DFT results

SnSSe in Cc / PBE+D3 (remark: doubtful: it relaxed to a cell whose proportions differ from the given one's by over 8%) / volume of the unit cell (12 atoms) 353.8 Å³
InCo₂Sb in P-6m2 / DFT (PBE) / unit cell volume (4 atoms) 70.10 Å³
NbRu₃O₈ in Cmmm / GFN1-xTB (tight binding) / volume of the unit cell (24 atoms) 256.5 Å³
rubidium iron molybdate in P-3 / r2SCAN+U+rVV10 / unit cell volume (Z = 1) 193.4 Å³
MgCdHgTe₃ in Imm2 / DFT-LDA / unit-cell volume (Z = 2) 393.8 Å³ / volume per atom 32.82 Å³
vacancy-ordered double perovskite rubidium hexachloroplatinate / hybrid DFT (HSE06) / unit cell volume 1044 Å³ / number of atoms in the cell 36
CsMoP₂O₇ in P2₁/c / r2SCAN+U / unit-cell volume (Z = 4) 668.4 Å³ / volume per atom 15.19 Å³
InAlO3 in R32 / PBEsol+D3(BJ) / unit cell volume (hexagonal axes, 30 atoms) 312.4 Å³
Sc₄NbCo₅ in P4/mmm / DFT (r2SCAN) / conventional cell volume (10 atoms) 154.2 Å³
TaNi₂ in Cmmm / DFT (PBEsol) / cell volume 152.4 Å³ / number of atoms in the cell 12
LuScSe₂BrCl in Pmm2 / r2SCAN+D3(BJ) / unit-cell volume 162.2 Å³ / number of formula units Z 1 / volume per atom 27.03 Å³
TbMn₄Sb₁₂ in Im-3 / DFT (PBE) / cell volume (Z = 2) 807.5 Å³
Bi4Te3S3 in Pmn21 / r2SCAN+D3(BJ) / unit-cell volume 627.4 Å³ / number of formula units Z 2
Hf₅Al₄ in P6₃/mcm / DFT (PBEsol) / cell volume V 337.5 Å³ / number of formula units Z 2 / volume per atom 18.75 Å³
ThSe2 in Pnma / r2SCAN+rVV10 / unit cell volume (12 atoms) 305.4 Å³ / volume per atom 25.45 Å³
Tb2O2Te in I4/mmm / DFT (r2SCAN) / unit cell volume 193.4 Å³ / number of atoms in the cell 10
K₂OsO₂Cl₄ in I4/mmm / hybrid DFT (HSE06) / volume of the conventional unit cell 449.7 Å³ / number of atoms in the cell 18 / volume per atom 24.98 Å³
CdZnSeTe in Cc / PET-OMAD-S (machine-learned potential) / unit-cell volume (16 atoms) 445.9 Å³
rutile-type silica / non-SCC DFTB (tight binding) / unit-cell volume 44.88 Å³ / number of atoms in the cell 6
Hg₂STe in P3m1 / PET-OMat-S (machine-learned potential) / conventional cell volume (4 atoms) 127.6 Å³
TiMo₂S₃Se₃ in P3m1 / GFN1-xTB (tight binding) (remark: doubtful: it relaxed to a cell whose proportions differ from the given one's by over 8%) / unit-cell volume 168.0 Å³ / number of atoms in the cell 9 / volume per atom 18.67 Å³
Tl₄PuO₅ in I4/m / r2SCAN+U / cell volume V 384.8 Å³ / number of atoms in the cell 20
BaPdZnGa in R3m / SCAN+rVV10 / cell volume (hexagonal axes, 12 atoms) 287.3 Å³
MgCo(OH)₂Cl₂ in P3m1 / r2SCAN+U+rVV10 / unit cell volume 99.68 Å³ / number of atoms in the cell 8 / volume per atom 12.46 Å³
SnGe₃Se₃Te in Amm2 / DFT (PBEsol) / unit-cell volume 384.3 Å³ / number of atoms in the cell 16
rutile vanadium dioxide in P4₂/mnm / DFT (PBEsol) / cell volume V (6 atoms) 57.84 Å³
Y₂Rh₄TlPb in R-3m / DFT (r2SCAN) / unit cell volume (hexagonal axes, 24 atoms) 445.2 Å³ / volume per atom 18.55 Å³
strontium thiocyanate in Pnnm / DFT (PBEsol) / cell volume V (14 atoms) 281.1 Å³ / volume per atom 20.08 Å³
DyAlB₄ in Pbam / DFT (r2SCAN) / conventional cell volume (48 atoms) 487.2 Å³
Ca₂YPt₂ in R-3 / DFT (r2SCAN) / volume of the conventional unit cell (hexagonal axes) 1125 Å³ / number of atoms in the cell 45 / volume per atom 25.01 Å³
SbIn₃O₆ in P2₁/m / DFT (PBEsol) (remark: doubtful: it relaxed to a cell whose proportions differ from the given one's by over 8%) / volume of the unit cell (Z = 2) 256.7 Å³
TiTaNb₂N₄ in P4mm / OFR2 / volume of the conventional unit cell 82.85 Å³ / number of atoms in the cell 8